{"compound": "Ti5Al2C3(0001) [R-3m] on Rh(111) [Fm-3m]", "method": "r2SCAN+rVV10", "ideal work of separation [J m-2]": 5.84, "shortest nearest-neighbor distance across the interface [Å]": 2.39, "contact potential [eV]": -0.45}
{"compound": "orthorhombic K2VO2F3", "space_group": "Pnma", "method": "r²SCAN", "C11 [GPa]": 64.0, "C12 [GPa]": 16.9, "C13 [GPa]": 27.1, "C22 [GPa]": 76.6, "C23 [GPa]": 25.3, "C33 [GPa]": 77.0}
{"compound": "tetragonal Ti2CrPt", "space_group": "P4/mmm", "method": "r²SCAN", "magnetic Curie temperature [K]": 526, "mean-field transition temperature TMF [K]": 713, "Weiss temperature θW [K]": 713, "spin-wave bandwidth [meV]": 450}
{"compound": "monoclinic NaCuO2", "space_group": "C2/m", "system": "conduction electrons", "method": "HSE06 + SOC", "Seebeck coefficient S at T = 300 K and doping concentration 1e+18 cm⁻³ [μV/K]": -582, "Seebeck coefficient S at T = 300 K and doping concentration 1e+19 cm⁻³ [μV/K]": -385, "Seebeck coefficient S at T = 300 K and doping concentration 1e+20 cm⁻³ [μV/K]": -197, "Seebeck coefficient S at T = 300 K and doping concentration 1e+21 cm⁻³ [μV/K]": -69}
{"compound": "Be on AlP(110)", "method": "r2SCAN with HSE06 band edges", "remark": "this method failed a lab check: a barrier's change between two contacts on one III–V crystal; this method failed a lab check: a barrier's change between two nitrides or other such compounds on Si or Ge", "Ec − EF at the interface [eV]": 0.55, "EF − Ev at the interface [eV]": 1.70}
{"compound": "Ti0.3333O0.6667 glass", "system": "Tl replacing Ti (Tl_Ti)", "method": "HSE06", "remark": "this method missed its lab check; a learned potential made the glass", "σ of the vertical level E − EV over sites, q = 0 → -1 [eV]": 0.12, "σ of the vertical level E − EV over sites, q = -2 → -1 [eV]": 0.55, "σ of the vertical level E − EV over sites, q = -2 → -3 [eV]": 0.42, "σ of the vertical level E − EV over sites, q = -3 → -2 [eV]": 0.61}
{"compound": "ScIrPdGa", "space_group": "I-4m2", "method": "r²SCAN", "perceptual lightness L*": 75, "a* value": 5, "CIELAB yellow-blue coordinate b*": 1, "colour coordinate C* (CIELAB)": 5}
{"compound": "tetragonal Ag2ZnSiTe4", "space_group": "I-42m", "method": "SevenNet-l3i5 (machine-learned potential)", "lowest optical-branch frequency at the BZ center (negative for an imaginary mode) [cm^-1]": 26.65}